Simulation summary

At the MACE-MPA-0 (machine-learned potential) level, trigonal Ti3Nb3CN5 (P3m1, trigonal) shows a lowest zone-center optical phonon frequency (negative if imaginary) of 59.51 cm^-1.
At the DFT (r2SCAN) level, hexagonal LuMn6Sn6 (P6/mmm, hexagonal) shows a K0 of 65 GPa.
According to r²SCAN+rVV10, trigonal AgBi4Te7 (P-3m1, trigonal) has a lightness (L*) of 84, a CIE a* of 1, a CIE 1976 b* coordinate of -4 and a C*ab of 5.
According to r²SCAN+rVV10 and r²SCAN, Li2In2GeSe6 (Cc) has a maximum e33 over all directions of 0.28 C/m², a longitudinal piezoelectric d constant maximised over direction of 8.7 pC/N, a maximum shear piezoelectric charge constant of 14.1 pC/N, a magnitude of the hydrostatic piezoelectric coefficient dh of 2.8 pC/N, a largest longitudinal piezoelectric voltage constant of 93.7 mV m/N and a maximum k_t² of 1.8 %.
At the DFT (r2SCAN) level, cubic Ti2WCu (Fm-3m, cubic) shows a formation energy from the elements of -0.01 eV/atom.
At the r²SCAN+rVV10 with HSE06 band edges level, a La2Si2O7(011)/SnO(001) junction shows a VBO (La2Si2O7 − SnO) of -1.59 eV and a CBO (La2Si2O7 − SnO) of 5.11 eV.
According to r²SCAN's bands fitted to HSE06's (with spin-orbit coupling), tetragonal CuTeCl5 (P4/n, tetragonal) (temperature: 300, bands: hse06, carriers: electrons, doping: 19) has an Eg of the adopted band structure in HSE06 with spin-orbit interaction of 1.43 eV.
According to r²SCAN+rVV10, Ge3Si3C4 (R3m) (at 2 GPa) has a ΔV/V of -2.740 %.
According to DFT (r2SCAN), cubic Sr2YPtO6 (Fm-3m, cubic) has an yttrium 4d occupation number per atom of 1.4, a band center ε_4d − EF of occupied Y states of -3.25 eV, a platinum 5d occupation number per atom of 7.2, a band center ε_5d − EF of occupied Pt states of -4.59 eV, an oxygen 2p occupation number per atom of 5.0 and a band center ε_2p − EF of occupied O states of -2.72 eV.
According to r²SCAN+rVV10, Fm-3m Ca(111) on R-3m LiRhO2(0001) has a shortest film–substrate distance of 2.18 Å and an interface dipole of 1.67 eV.
At the DFT (LDA) level, inverse Heusler Mn2CoSi (F-43m, cubic) shows a density of states N(E) averaged over approximately EF ± 0.4 eV of 0.833 states/eV per atom, a DOS spin polarization near EF of 51.51 % and a maximum atom-resolved spin moment of 2.327 Bohr magnetons.
According to WC, rhombohedral Li7TaO6 (R3, rhombohedral) ([0001] axis strained uniaxially by -2.4%) has an atomic volume of 9.3 Å³ per atom.